Computed values

* PuTlBr₅ (space group C2/c): r2SCAN+rVV10 shifted to the HSE06 gap refractive index at 589 nm (at 31° from c) 2.37, refractive index at 589 nm (along b) 2.53, refractive index at 589 nm (at 55° from a) 2.56
* Cr₂ScNa₃O₆ (space group C2/m): r2SCAN+U shifted to the HSE06 gap refractive index at 589 nm (perpendicular to the ab plane) 1.84, refractive index at 589 nm (along a) 1.98, refractive index at 589 nm (along b) 1.98
* UAgTl₂Se₄ (space group P2/m): r2SCAN+rVV10 shifted to the HSE06 gap refractive index at 589 nm (at 30° from a) 3.40, refractive index at 589 nm (along b) 3.55, refractive index at 589 nm (at 13° from c) 4.19
* In3AlO6 (space group R-3): r2SCAN shifted to the HSE06 gap refractive index at 589 nm (across c) 1.97, refractive index at 589 nm (along c) 1.96
* CdNa₄Ge₂Se₆ (space group C2): r2SCAN shifted to the HSE06 gap refractive index at 589 nm (nearly perpendicular to the bc plane) 2.46, refractive index at 589 nm (at 10° from c) 2.53, refractive index at 589 nm (along b) 2.60
* TmYO₂CN₂ (space group P3m1): r2SCAN shifted to the HSE06 gap refractive index at 589 nm (across c) 1.85, refractive index at 589 nm (along c) 2.21
* LaSe₂H₂Cl (space group P2₁/m): r2SCAN shifted to the HSE06 gap refractive index at 589 nm (at 28° from c) 2.20, refractive index at 589 nm (at 54° from a) 2.25, refractive index at 589 nm (along b) 2.25
* WKCsS₄ (space group P2₁/m): r2SCAN+rVV10 shifted to the HSE06 gap refractive index at 589 nm (at 3° from c) 2.31, refractive index at 589 nm (nearly perpendicular to the bc plane) 2.38, refractive index at 589 nm (along b) 2.39
* CrSO₄ (space group Cmcm): r2SCAN+U shifted to the HSE06 gap refractive index at 589 nm (along a) 1.70, refractive index at 589 nm (along b) 1.74, refractive index at 589 nm (along c) 1.73
* C₃H₁₁ClNOP (space group P-1): r2SCAN+rVV10 shifted to the HSE06 gap refractive index at 589 nm (at 39° from b) 1.60, refractive index at 589 nm (at 53° from b) 1.60, refractive index at 589 nm (at 30° from a) 1.63
* PdCsI₂Br₆ (space group C2): r2SCAN+rVV10 shifted to the HSE06 gap refractive index at 589 nm (at 21° from a) 2.25, refractive index at 589 nm (at 19° from c) 2.29, refractive index at 589 nm (along b) 2.99
* Ca₃NCl₃ (space group P2₁/m): r2SCAN shifted to the HSE06 gap refractive index at 589 nm (nearly perpendicular to the bc plane) 1.91, refractive index at 589 nm (at 6° from c) 1.92, refractive index at 589 nm (along b) 1.93
* RbHgSbCl6 (space group P312): r2SCAN+rVV10 shifted to the HSE06 gap refractive index at 589 nm (across c) 1.97, refractive index at 589 nm (along c) 1.93
* BaEr2CoO5 (space group Immm): r2SCAN+U shifted to the HSE06 gap refractive index at 589 nm (along a) 2.08, refractive index at 589 nm (along b) 2.05, refractive index at 589 nm (along c) 2.07
* V₄NbTa₃O₂₀ (space group Pm): r2SCAN shifted to the HSE06 gap refractive index at 589 nm (at 16° from a) 2.14, refractive index at 589 nm (at 16° from c) 2.14, refractive index at 589 nm (along b) 2.16
* BrF (space group P2₁2₁2₁): r2SCAN+rVV10 shifted to the HSE06 gap refractive index at 589 nm (along a) 2.26, refractive index at 589 nm (along b) 2.09, refractive index at 589 nm (along c) 1.71
* SrUBr6 (space group C2/c): r2SCAN+rVV10 shifted to the HSE06 gap refractive index at 589 nm (at 34° from c) 1.77, refractive index at 589 nm (at 22° from a) 1.79, refractive index at 589 nm (along b) 1.80
* PaIn₂TlCl₈ (space group P2/m): r2SCAN+rVV10 shifted to the HSE06 gap refractive index at 589 nm (at 23° from a) 2.03, refractive index at 589 nm (along b) 2.34, refractive index at 589 nm (at 38° from c) 2.60
* Li4CoO4 (space group P-1): r2SCAN+U shifted to the HSE06 gap refractive index at 589 nm (at 38° from a) 2.04, refractive index at 589 nm (at 32° from b) 2.07, refractive index at 589 nm (at 23° from c) 2.14
* Li₂MnS₂O₈ (space group P2₁/c): r2SCAN+U shifted to the HSE06 gap refractive index at 589 nm (at 58° from c) 1.58, refractive index at 589 nm (at 26° from a) 1.59, refractive index at 589 nm (along b) 1.59
* TaBiSr₂O₆ (space group P4mm): r2SCAN shifted to the HSE06 gap refractive index at 589 nm (across c) 2.14, refractive index at 589 nm (along c) 2.34
* TiK₂Br₄Cl₂ (space group C2/m): r2SCAN+rVV10 shifted to the HSE06 gap refractive index at 589 nm (at 22° from a) 2.09, refractive index at 589 nm (at 16° from c) 2.18, refractive index at 589 nm (along b) 2.21
* Hf₄EuLa₃O₁₄ (space group R-3m): r2SCAN shifted to the HSE06 gap refractive index at 589 nm (across c) 2.00, refractive index at 589 nm (along c) 1.98
* In₂MgGeO₆ (space group R3): r2SCAN shifted to the HSE06 gap refractive index at 589 nm (across c) 1.98, refractive index at 589 nm (along c) 1.92